DFT results

We ran r²SCAN+rVV10 on LuPo in #225 and found that its Drude plasma frequency is 5.68 eV, its v_F,rms is 7.38 ×10⁵ m/s and its ρ_0 × λ is 12.1 ×10⁻¹⁶ Ω m².
We ran r2SCAN on AuPd₄Sc in #65 and found that its Drude plasma frequency is 4.18 eV, its v_F,rms is 6.09 ×10⁵ m/s, its ρ_0 × λ is 18.8 ×10⁻¹⁶ Ω m², its minimum plasma frequency is 3.95 eV, its ħω_p (max) is 4.33 eV and its ρ_0λ along the best axis is 17.1 ×10⁻¹⁶ Ω m².